{"formula": "HfTaRu2", "sg": "P4/mmm", "xc": "r²SCAN", "mean Bader charge on hafnium atoms [e]": 1.54, "mean Bader charge on tantalum atoms [e]": 1.21, "mean Bader charge on ruthenium atoms [e]": -1.38}
{"formula": "Ir2Ni8Zn", "sg": "C2/m", "xc": "r²SCAN", "DOS within ~0.4 eV of EF [states/eV per atom]": 1.436}
{"formula": "La3Sb2Te", "sg": "P-3m1", "case": "on the lattice of Y3Sb2Te", "xc": "r²SCAN", "mean nearest-neighbour (NN) spacing [Å]": 3.086, "average of the 6 shortest interatomic distances from the La site [Å]": 3.100}
{"formula": "ZnBeSe2", "sg": "P-4m2", "case": "(100) surface, ending in ZnSe over BeSe, from the bulk band edges", "xc": "r²SCAN", "E_vac − E_VBM [eV]": 5.8}
{"formula": "intermetallic ZrNiPtAl", "sg": "F-43m", "xc": "r²SCAN", "ΔEf [eV atom⁻¹]": -0.8}
{"formula": "Mg1 Pb2 S2 Se1", "sg": "I4mm", "xc": "SCAN", "cell volume per atom [Å^3/atom]": 25}
{"formula": "ZrTiNi", "sg": "P4/nmm", "xc": "r²SCAN", "cell volume per atom [Å^3/atom]": 17}
{"formula": "Y2Ge", "sg": "Cmcm", "xc": "r²SCAN", "Y 4d PDOS per atom integrated over occupied states": 2.0, "Y 4d-band center vs. EF (occupied states) [eV]": -1.72, "Ge 4s PDOS per atom integrated over occupied states": 1.4, "Ge 4s-band center vs. EF (occupied states) [eV]": -8.49, "Ge 4p PDOS per atom integrated over occupied states": 3.2, "Ge 4p-band center vs. EF (occupied states) [eV]": -2.29}
{"formula": "manganic phosphate", "sg": "Pnma", "xc": "r2SCAN+U", "net magnetic moment μ [μB per atom]": 0.0}
{"formula": "LaSi2/ZnSe(001) interface", "xc": "r2SCAN with HSE06 band edges", "remark": "this method failed a lab check: a barrier's change between two contacts on one III–V crystal; this method failed a lab check: a barrier's change between two nitrides or other such compounds on Si or Ge", "n-type Schottky barrier height [eV]": 0.49, "p-type Schottky barrier height [eV]": 1.80}
{"formula": "kalsilite (KAlSiO4)", "sg": "P63", "xc": "diffusion Monte Carlo on cohesion (with LDA's fixed nodes)", "diffusion Monte Carlo cohesive energy [eV atom⁻¹]": 5.962}
{"formula": "Tl2B4O7", "sg": "P-1", "xc": "r2SCAN with spin–orbit coupling", "spin splitting ΔEVB [meV]": 0.00, "valence-band spin-splitting constant [eV Å]": 0.00, "CB spin splitting [meV]": 0.00, "CB spin-splitting coefficient α [eV Å]": 0.00}
{"formula": "cadmium polonide", "sg": "F-43m", "xc": "r2SCAN+rVV10", "mean Bader charge on cadmium atoms [e]": 0.49, "mean Bader charge on polonium atoms [e]": -0.49}
{"formula": "intermetallic Ti2Rh9Cu", "sg": "P4/mmm", "xc": "r²SCAN", "shortest Rh–Cu distance [Å]": 2.67, "Rh–Rh nearest-neighbor distance [Å]": 2.67, "shortest Ti–Rh distance [Å]": 2.68}
{"formula": "KTP-type silver titanyl phosphate", "xc": "r²SCAN", "energy above the hull (EAH) [meV per atom]": 17, "E_coh per atom [eV atom⁻¹]": 5.51, "ρ [g cm⁻³]": 4.27}
{"formula": "strontium zinc tungstate", "sg": "Fm-3m", "case": "CB electrons", "xc": "HSE06 with spin–orbit coupling", "Seebeck coefficient at room temperature and a carrier concentration of 1e+18 cm⁻³ [uV/K]": -722, "Seebeck coefficient at room temperature and a carrier concentration of 1e+19 cm⁻³ [uV/K]": -524, "Seebeck coefficient at room temperature and a carrier concentration of 1e+20 cm⁻³ [uV/K]": -328, "Seebeck coefficient at room temperature and a carrier concentration of 1e+21 cm⁻³ [uV/K]": -149}
{"formula": "intermetallic Hf3TaNi2", "sg": "Fd-3m", "xc": "r²SCAN", "net magnetic moment μ [μB per atom]": 0.0}
{"formula": "LaYCo2Ga2", "sg": "P-3m1", "xc": "r²SCAN", "magnitude of e²qQ/h at the Ga site [MHz]": 51.2, "Ga NQR frequency ν_NQR (highest line) [MHz]": 26.0}
{"formula": "chalcopyrite ZnGeP2", "sg": "I-42d", "case": "Sb on Ge's site", "xc": "r2SCAN with HSE06 band edges", "ZPL (h⁺ capture at q = 0) [eV]": 1.43, "Franck–Condon relaxation energy on hole trapping by the 0 charge state [eV]": 0.32, "average phonon energy for hole capture in charge state 0 [meV]": 30, "Huang–Rhys factor S (lower bound, hole capture, q = 0)": 10.5, "classical nonradiative hole-trapping barrier (defect charge 0 before capture) [eV]": 0.97, "PL band maximum ħω_max for radiative capture of a VBM hole in charge state 0 [eV]": 1.11}
{"formula": "benitoite-type BaTiSi3O9(0001)/cubic Si(111) stack", "xc": "r2SCAN+rVV10 with HSE06 band edges", "hole barrier from BaTiSi3O9 into Si [eV]": -3.09, "electron barrier from Si into BaTiSi3O9 [eV]": 0.863}
{"formula": "intermetallic Ba4InSn3", "sg": "Pmm2", "xc": "r²SCAN", "average interband ε₂ between 800 and 2500 nm": 8.9}
{"formula": "KSb0.5Ta0.5O3/Sr0.5Pb0.5Sn0.5Ge0.5O3, strained to SrTiO3 (001)", "xc": "a dielectric-dependent hybrid with spin–orbit coupling", "hole barrier from KSb0.5Ta0.5O3 into Sr0.5Pb0.5Sn0.5Ge0.5O3 [eV]": -1.179, "calculated energy gap of KSb0.5Ta0.5O3 [eV]": 5.484, "calculated energy gap of Sr0.5Pb0.5Sn0.5Ge0.5O3 [eV]": 2.537}
{"formula": "intermetallic MgInSn2", "sg": "P4/mmm", "xc": "r²SCAN", "interband ε2 at 0.5 eV": 67, "interband ε2 at 0.75 eV": 55, "interband ε2 at 1 eV": 56, "interband ε2 at 1.25 eV": 44, "interband ε2 at 1.5 eV": 39, "interband ε2 at 2 eV": 27}
{"formula": "Zn7Hf8SbF48", "sg": "P-1", "xc": "PBE0", "remark": "the magnetic order is undecided", "net magnetic moment μ [μB per atom]": 0.0}
{"formula": "barium platinum indium oxide (Ba2PtInO6)", "sg": "Fm-3m", "xc": "r²SCAN", "In 5p PDOS per atom integrated over occupied states": 0.7, "In 5p-band center vs. EF (occupied states) [eV]": -4.56, "O 2p PDOS per atom integrated over occupied states": 5.1, "O 2p-band center vs. EF (occupied states) [eV]": -2.53}
{"formula": "CrRh4", "sg": "I4/m", "case": "+0.5% uniaxial strain along [100]", "xc": "SevenNet-0 (machine-learned potential)", "cell volume per atom [Å^3/atom]": 14}
{"formula": "intermetallic Y2TaIr4Ga3", "sg": "P-4m2", "xc": "r²SCAN", "shortest Ir–Ga distance [Å]": 2.48, "shortest Ta–Ir distance [Å]": 2.56, "shortest Y–Ga distance [Å]": 3.11}
{"formula": "intermetallic Zr3NiRh2Al3", "sg": "P-62m", "xc": "r²SCAN", "cell volume per atom [Å^3/atom]": 17}
{"formula": "ZnSn0.375Ge0.625P2", "sg": "I-42d", "case": "random alloy", "xc": "r²SCAN", "heat of mixing [meV per atom]": 9.6, "interaction parameter Ω [eV per shared site]": 0.163, "ρ [g cm⁻³]": 4.31, "excess volume relative to Vegard's law [%]": 0.1}
{"formula": "indium gallium chromium fluoride (InGaCrF6)", "sg": "C2", "xc": "r2SCAN+U and HSE06", "elastic stiffness constant C46 [GPa]": -3.1}
{"formula": "lanthanum gold germanide (La2Au6Ge3)", "sg": "P-62m", "xc": "r²SCAN", "La 5d PDOS per atom integrated over occupied states": 2.1, "La 5d-band center vs. EF (occupied states) [eV]": -3.01, "La 4f PDOS per atom integrated over occupied states": 0.2, "La 4f-band center vs. EF (occupied states) [eV]": -2.22, "Au 5d PDOS per atom integrated over occupied states": 9.6, "Au 5d-band center vs. EF (occupied states) [eV]": -4.99}
{"formula": "La2Rh3CuGe4", "sg": "P-4m2", "xc": "r²SCAN", "net magnetic moment μ [μB per atom]": 0.0}